Simulation summary

With DFT (PBEsol), we obtain for VTiSi$_{4}$ (vanadium titanium silicide) (space group #22) a speed of sound (longitudinal, polycrystalline) of 8.807 km s⁻¹, a polycrystalline shear wave velocity of 5.460 km s⁻¹ and an elastic-constant Debye temperature T$_{D}$ of 760.6 K.

Calculations on Rh (space group #225) (under 15 GPa pressure) with PET-OMAD-S (machine-learned potential) yield a speed of sound (longitudinal, polycrystalline) of 7.115 km s⁻¹, a polycrystalline shear wave velocity of 4.033 km s⁻¹ and an elastic-constant Debye temperature T$_{D}$ of 569.9 K. Experimentally, Rh (Fm-3m) at ambient pressure has a longitudinal speed of sound of 6190 m/s, a transverse speed of sound of 3470 m/s and a Debye temperature of 500 K (calorimetric, low-temperature heat capacity).